Calculated properties

* Ag₂InMg (space group No. 225), Au-for-Ag substitution, 1 in 16: PBEsol (remark: doubtful) average DOS within approximately ±0.4 eV of the Fermi level 0.239 states/eV per atom
* In₂NpO₈Sb (space group No. 65): r2SCAN hole mass parallel to the c-axis 16 m_e, hole effective mass along a 20 m_e
* Sr2CuO3 (space group Immm), +2% biaxial strain in the (010) plane: r2SCAN wavenumber of the lowest-lying optical phonon at the Brillouin zone centre (negative if imaginary) 114.9 1/cm
* rhombohedral potassium niobate, +1.5% uniaxial strain along [1-100], other dimensions held: r2SCAN wavenumber of the lowest-lying optical phonon at the Brillouin zone centre (negative if imaginary) 172.5 1/cm, average ε∞ 4.780, directionally averaged long-wavelength refractive index 2.186; vs measured: unstrained KNbO3 (Amm2): electronic permittivity = 4.69, refractive index = 2.3
* NiO₄Te (space group No. 74): r2SCAN+U Néel temperature 28 K, MFA critical temperature Tc 40 K, paramagnetic Curie–Weiss temperature -1.9 K, energy width of the spin-wave spectrum 16 meV, maximum spin wave speed c_max 3.5 km s⁻¹, spin-wave velocity along the slowest direction 2.4 km s⁻¹
* C₁₂H₁₁CdCl₂N₅O₃ (space group No. 2): HSE06 calculated band gap 3.22 eV
* AgLa₃Pt₈ (space group No. 160): r2SCAN reflectivity at 450 nm 52 %, reflectivity at 550 nm 52 %, reflectivity at 633 nm 53 %, reflectivity at 650 nm 54 %
* Co₄GeMn₃ (space group No. 139), j: 0.3, double counting: fixed, bands: r2scan, kelvin: 600: r2SCAN+DMFT at 600 K with J = 0.3 eV and a fixed double counting, paramagnetic band gap of the paramagnetic state from DMFT 0.0 eV, maximum persistent local magnetic moment along one axis in the paramagnetic state (DMFT) 0.98 μ_B, largest instantaneous local magnetic moment along one axis from DMFT 1.88 μ_B
* AgHf₃K₃S₈ (space group No. 166): r2SCAN with spin–orbit coupling spin splitting ΔEVB 0.00 meV, α (VB spin splitting) 0.00 eV Å, conduction-band spin-orbit splitting ΔSO 0.062 eV, SOC-induced conduction-band spin splitting 0.00 meV, spin-splitting parameter α of the conduction band 0.00 eV Å
* Fe₂Ta₃Zr₂ (space group No. 12), -2.4% biaxial strain in the (001) plane: PET-OMAD-S (machine-learned potential) strain energy Es 10.92 meV/atom, mean in-plane normal stress in the tension-positive convention -4.381 GPa
* Ga₃La₃Pd (space group No. 12): r2SCAN 5d-projected electron count per La site in the occupied bands 2.0, lanthanum 5d band centre (filled states only, Fermi level at zero) -1.73 eV, 4f-projected electron count per La site in the occupied bands 0.1, lanthanum 4f band centre (filled states only, Fermi level at zero) -1.19 eV, 4d-projected electron count per Pd site in the occupied bands 9.2, palladium 4d band centre (filled states only, Fermi level at zero) -3.14 eV
* NPSr₂Zn (space group No. 11): r2SCAN with spin–orbit coupling Seebeck coefficient α at 600 K without doping 428 uV/K, Seebeck coefficient α at 900 K without doping 294 uV/K
* YZr (space group No. 57): r2SCAN density 5.25 g/cc, energy relative to the most stable decomposition products 64 meV/atom, cohesive energy 4.84 eV per atom, density of states at the Fermi energy 0.89 per eV per atom
* Cu₃La₃Zn₈ (space group No. 71): r2SCAN CIELAB lightness L* 83, colour parameter a* 0.00, color parameter b* 1, metric chroma C*ab 1
* Cd2Sn2SbP3 (space group C2): HSE06 with spin–orbit coupling relaxation-time-normalized electrical conductivity of the undoped crystal at 600 K 0.0013 ×10¹⁸ per Ω m s, relaxation-time-normalized electrical conductivity of the undoped crystal at 900 K 0.033 ×10¹⁸ per Ω m s
* orthorhombic Ga2Se3 (space group Imm2), electrons: HSE06 with spin–orbit coupling highest power factor normalised by the relaxation time at 300 K 6.6 ×10¹⁰ W/(m K² s), highest power factor normalised by the relaxation time at 600 K 20 ×10¹⁰ W/(m K² s), highest power factor normalised by the relaxation time at 900 K 39 ×10¹⁰ W/(m K² s)
* Ce₂LiS₄Tl (space group No. 63): r2SCAN+rVV10 enthalpy of formation -1.85 eV per atom
* BaTe₃(101) (P-42₁m)/PbI₂(0001) (P6₃mc) [4H polytype] heterostructure: r2SCAN+rVV10 with HSE06 band edges VBO (BaTe₃ relative to PbI₂) 0.918 eV, CBO (BaTe₃ relative to PbI₂) 0.102 eV
* Cd₂SSe₂Sn (space group No. 164), on the lattice of Pb2SnSSe2: LDA calculated band gap 0.00 eV
* BrK₅O₆ (space group No. 12): r2SCAN energy offset between the first and second valence bands 0.00 eV
* ordered Sn₀.₁₂₅Ge₀.₈₇₅Te (space group No. 160): r2SCAN+rVV10 linear pressure coefficient of Eg -120 meV/GPa, calculated volumetric deformation potential of the energy gap 4.13 eV, inverse volume compressibility 34.4 GPa
* AgGa₃Mg₄ (space group No. 51): r2SCAN mean Bader basin volume V_Bader of Mg 6.5 Å3, mean Bader basin volume V_Bader of Ag 30.4 Å3, mean Bader basin volume V_Bader of Ga 30.2 Å3
* barium gadolinium niobate double perovskite (space group No. 87): HSE06 electronic dielectric constant 4.27, refractive index 2.07, birefringence 0.016, electronic zero-frequency reflectivity R(0) 0.121, clamped-ion polarisability 19.1 Å³ per formula unit
* BP₃V₄ (space group No. 194), spin-orbit: if heavy: r2SCAN with the coupling to phonons Sommerfeld constant from r2SCAN with any spin-orbit coupling correction included 12.63 mJ/(mol K²)